PBE0 run on alpha-calcium metasilicate [C2/c] finished: total spin moment per formula unit = 0.00 μB
r2SCAN run on Pd4AuHg3 [P4/mmm] finished: total moment μ_tot = 0.00 μB per formula unit
r2SCAN run on Cs2LuAlO4 [I-4] finished: magnetic moment = 0.00 μB per formula unit
r2SCAN+rVV10 run on Pb7Bi4Se13 [C2/m] finished: total magnetic moment = 0.00 μB per formula unit